InTaZr2 (space group P4/mmm) / r2SCAN meta-GGA / bulk modulus B: 115 GPa
Cd3Se2S (space group Cc) / r²SCAN+rVV10 / bulk modulus B: 57 GPa
Ti2CuSi2 (space group C2/m) / r2SCAN meta-GGA / bulk modulus B: 158 GPa
HgMgTe2 (space group Pmn2_1) / r²SCAN+rVV10 / bulk modulus B: 41 GPa
CeLiGe2 (space group Pnma) / r2SCAN meta-GGA / bulk modulus B: 57 GPa
Al2Ga4AsSb5 (space group C2) / MACE-MPA-0 (machine-learned potential) / bulk modulus B: 51 GPa
Sc5GaTe4 (space group I4/m) / r2SCAN meta-GGA / bulk modulus B: 64 GPa
Ta4ZrHf (space group F-43m) / r2SCAN meta-GGA / bulk modulus B: 150 GPa
SrAl3B4O12 (space group R32) / r2SCAN meta-GGA / bulk modulus B: 178 GPa
Bi2Sb2Te3Se3 (space group R3m) / r²SCAN+rVV10 / bulk modulus B: 32 GPa
Al2InP2As (space group P3m1) / PET-MAD-S 1.6 (machine-learned potential) / bulk modulus B: 71 GPa
Au2PtSc3 (space group P4/mmm) / r2SCAN meta-GGA / bulk modulus B: 127 GPa
Cd4MgSe5 (space group I-4) / DFT (PBEsol) / bulk modulus B: 51 GPa
ZrCdF6 (space group Fm-3m) / r2SCAN meta-GGA / bulk modulus B: 75 GPa
NiW3Ti2 (space group C2) / EAM (force field) (remark: doubtful: the cell is unstable against strain in DFT) / bulk modulus B: 167 GPa
Ni4BaO8 (space group R-3m) / r²SCAN+U / bulk modulus B: 98 GPa
AgCuNiF6 (space group P-31c) / r²SCAN+U / bulk modulus B: 70 GPa
Al5Ga2As7 (space group R3m) / DFT (PBEsol) / bulk modulus B: 71 GPa
SrLa14Y (space group P4/mmm) / r2SCAN meta-GGA / bulk modulus B: 22 GPa
Ta3In2Sr2O10 (space group I4/mmm) / r²SCAN+rVV10 / bulk modulus B: 124 GPa
Os4CuYCa2O14 (space group C2) / r²SCAN+U / bulk modulus B: 183 GPa
Ni9Na5O16 (space group P2/m) / r2SCAN meta-GGA / bulk modulus B: 138 GPa
LiCuSiS3 (space group P1), 1 + 1 superlattice / SevenNet-0 (machine-learned potential) / bulk modulus B: 50 GPa
HfNiRhPd (space group Pmmm) / r2SCAN meta-GGA / bulk modulus B: 206 GPa